{"formula": "Ba4Bi3ZnO12", "sg": "Im-3m", "xc": "r²SCAN", "color coordinate L*": 49, "a* value": -5, "CIE b*": 3, "CIELAB chroma C*": 6}